r²SCAN+rVV10 run on cubic Nb3Pt (100) on a B3 BeTe (110) substrate (remark: this method failed a lab check: work of separation) finished: work of separation = 1.79 J/m²
r²SCAN+rVV10 run on R-3m Ba3P2O8(0001) on P63/mmc InGaO3(0001) finished: work of separation = 0.25 J/m², shortest distance across = 2.92 Å, interface dipole = 0.25 eV
r²SCAN+rVV10 run on tetragonal ZnSnAs2 (100) on an orthorhombic LaAsTe (001) substrate finished: work of separation = 0.83 J/m², shortest distance across = 2.55 Å, interface dipole = 0.28 eV
r²SCAN+rVV10 run on C2/c V2Se9(110) on Fm-3m Ar(100) finished: work of separation = 0.102 J/m², shortest distance across = 3.72 Å, interface dipole = 0.101 eV